Simulation summary

r2SCAN meta-GGA run on EuHfSi2O7 (space group C2) finished: ΔHf = -3.3 eV/atom
r2SCAN meta-GGA run on Tm₃MgPt₁₂ (space group #123) finished: ΔHf = -1.0 eV/atom
r2SCAN meta-GGA run on Ti₃Zn (space group #139) finished: ΔHf = -0.1 eV/atom
r²SCAN+rVV10 run on SnSe (space group P21/m), sheet, 1 layer finished: ΔHf = -0.3 eV/atom